- Ga1 Hf3 In2 [I4mm]: r²SCAN cell volume (Z = 14) 1750 Å³
- Cd1 Fe5 O8 [F-43m]: SevenNet-l3i5 (machine-learned potential) cell volume 668.3 Å³, number of formula units Z 4